r²SCAN predicts that Ca4AgAu5 [P4/mmm] has an energy above hull of 55 meV/atom, a cohesive energy of 3.53 eV/atom, a states at Fermi level of 0.46 per eV per atom, an unenhanced Sommerfeld coefficient of 10.9 mJ/(mol K²), a density of 9.36 g/cm³ and a formation energy with spin-orbit coupling of -0.692 eV/atom.
r²SCAN gives Mg2PdPt5 [Pbam] an energy above hull of 1 meV/atom, a cohesive energy of 5.09 eV/atom, a states at Fermi level of 1.03 per eV per atom, an unenhanced Sommerfeld coefficient of 19.52 mJ/(mol K²), a density of 15.47 g/cm³ and a formation energy with spin-orbit coupling of -0.576 eV/atom.